Calculated properties

GeMgSeTe (space group P4/mmm, tetragonal) was studied in PBEsol, where its unit cell volume equals 93.30 Å³ and its number of formula units Z equals 1.

Within r2SCAN, Cu2MgS3SeSi (space group Cm, monoclinic) is found to have a unit cell volume of 309.8 Å³ and a number of atoms in the cell of 16.

cubic BaCl2 was studied in LDA, where its unit cell volume (Z = 4) equals 361.5 Å³.

B2LuMn3 (space group P6/mmm, hexagonal) was studied in r2SCAN, where its unit cell volume equals 71.70 Å³ and its number of formula units Z equals 1.

HfO2 (space group Pbca) was studied in PBEsol, where its unit cell volume equals 307.6 Å³, its number of formula units Z equals 8 and its volume per atom equals 12.82 Å³.

LaIn (space group Cmcm) was studied in PBEsol, where its unit cell volume (8 atoms) equals 253.0 Å³.

Within PBEsol+U, Cs3O2PS2 (space group Imm2, orthorhombic) is found to have a unit cell volume of 467.0 Å³, a number of formula units Z of 2 and a volume per atom of 29.19 Å³.

beta-P2W was studied in PBE, where its unit cell volume (Z = 4) equals 179.2 Å³.

Within r2SCAN, La3NOS2 (space group C2/m, monoclinic) is found to have a unit cell volume (28 atoms) of 646.2 Å³ and a volume per atom of 23.08 Å³.

Within r2SCAN, AgAuBe2 (space group P21, monoclinic) is found to have a unit cell volume of 103.1 Å³ and a number of atoms in the cell of 8.

Within r2SCAN, chalcopyrite As2GeMg is found to have a unit cell volume (16 atoms) of 394.6 Å³ and a volume per atom of 24.66 Å³.

C54 Al2Ru was studied in HSE06, where its unit cell volume equals 327.0 Å³ and its number of atoms in the cell equals 24.

Within r²SCAN+rVV10, CaF4Ra (space group Cmc21, orthorhombic) is found to have a unit cell volume of 431.8 Å³ and a number of atoms in the cell of 24.

Within PBEsol, AlBiO3 (space group R3m, rhombohedral) is found to have a unit cell volume (hexagonal axes, 15 atoms) of 166.5 Å³ and a volume per atom of 11.10 Å³.

C2Cl2N2S2Ti (space group P-1, triclinic) was studied in r²SCAN+D4, where its unit cell volume (9 atoms) equals 182.6 Å³.

Ga2LiPt4 (space group P42/mnm, tetragonal) was studied in r2SCAN, where its unit cell volume (14 atoms) equals 233.9 Å³.

cubic Cl3CsPb was studied in PET-OMat-S+D3(BJ) (machine-learned potential), where its unit cell volume (5 atoms) equals 182.0 Å³.

Within r2SCAN, zinc-blende SeZn (space group F-43m, cubic) is found to have a unit cell volume (Z = 4) of 180.4 Å³ and a volume per atom of 22.55 Å³.

Within PBEsol, Cu3PtRuTa (space group Cc, monoclinic) is found to have a unit cell volume of 320.3 Å³ and a number of atoms in the cell of 24.

Within SevenNet-0 (machine-learned potential), hexagonal H3O3Y (space group P63/m, hexagonal) is found to have a unit cell volume of 124.9 Å³ and a number of atoms in the cell of 14.

Ir2La4Pt (space group I-42d, tetragonal) was studied in r2SCAN, where its unit cell volume equals 741.2 Å³ and its number of formula units Z equals 4.

Within HSE06, Ba2Se3Sr2Te (space group I4/mmm, tetragonal) is found to have a unit cell volume of 571.7 Å³ and a number of formula units Z of 2.

Within PET-MAD-S 1.6 (machine-learned potential), Cs2ScAgBr6 (space group Fm-3m) is found to have a unit cell volume (Z = 4) of 1335 Å³.

AsGa2Sb (space group Pmn21, orthorhombic) was studied in PET-OMat-S (machine-learned potential), where its unit cell volume (8 atoms) equals 214.6 Å³.